r2SCAN+D3(BJ) predicts that InGa7Se7S (P3m1) has a cell volume V of 395.5 Å³ and a number of atoms in the cell of 16.

r2SCAN+rVV10 gives Ba40RuBi16O15 (I4mm) a cell volume V (Z = 2) of 4889 Å³.